{"formula": "BeCdSe2", "sg": "P-4m2", "xc": "MACE-MPA-0 (machine-learned potential)", "unit cell volume (Z = 1) [Å³]": 92.46, "volume per atom [Å³]": 23.11}
{"formula": "NiAs-type TiSb", "sg": "P63/mmc", "xc": "DFT (PBE)", "unit cell volume (Z = 2) [Å³]": 88.80, "volume per atom [Å³]": 22.20}
{"formula": "Ge3 N8 Si3", "sg": "C2", "xc": "DFT (PBE)", "unit cell volume [Å³]": 298.1, "number of formula units Z": 2}
{"formula": "Hg1 Nb1", "sg": "P4/nmm", "xc": "r2SCAN meta-GGA", "unit cell volume [Å³]": 77.76, "number of formula units Z": 2, "volume per atom [Å³]": 19.44}
{"formula": "Ca2 Ge1 O6 Sn1", "sg": "I4/m", "xc": "HSE06 hybrid DFT", "unit cell volume (20 atoms) [Å³]": 228.0, "volume per atom [Å³]": 11.40}
{"formula": "Lu5 N3 O3", "sg": "Pmm2", "xc": "DFT (PBEsol)", "unit cell volume (Z = 1) [Å³]": 198.9}
{"formula": "Ir1 Mg1 Pt1 Zn1", "sg": "F-43m", "xc": "DFT-LDA", "unit cell volume [Å³]": 219.8, "number of atoms in the cell": 16, "volume per atom [Å³]": 13.74}
{"formula": "Hf2VS2Se4", "sg": "Cm", "xc": "rev-vdW-DF2", "unit cell volume [Å³]": 399.6, "number of formula units Z": 2}
{"formula": "Mo1 S2 Se1 Te5 V1 W2", "sg": "P1", "xc": "rev-vdW-DF2", "unit cell volume [Å³]": 277.6, "number of formula units Z": 1}
{"formula": "Mg2 S1 Se1 Te2 Zn2", "sg": "Pm", "xc": "DFT (PBEsol)", "unit cell volume (8 atoms) [Å³]": 210.1}
{"formula": "F2 O6 Sc1 Se2 Y1", "sg": "Pm", "xc": "r2SCAN meta-GGA", "unit cell volume (Z = 1) [Å³]": 186.0}
{"formula": "Cd3 S5 Zn2", "sg": "R3m", "xc": "DFT (PBEsol)", "unit cell volume (hexagonal axes) [Å³]": 672.6, "number of atoms in the cell": 30, "volume per atom [Å³]": 22.42}
{"formula": "GeSi5", "sg": "C2/m", "xc": "GFN1-xTB (tight binding)", "unit cell volume [Å³]": 535.8, "number of formula units Z": 4}
{"formula": "Be1 Cs4 P2", "sg": "R-3m", "xc": "MACE-MPA-0 (machine-learned potential)", "unit cell volume (hexagonal axes) [Å³]": 844.8, "number of formula units Z": 3}
{"formula": "Co4 P4 Sc3", "sg": "Immm", "xc": "r2SCAN meta-GGA", "unit cell volume [Å³]": 287.8, "number of formula units Z": 2}
{"formula": "Co2 Mg9 Tm1", "sg": "P6/mmm", "xc": "DFT (PBE)", "unit cell volume [Å³]": 244.8, "number of atoms in the cell": 12}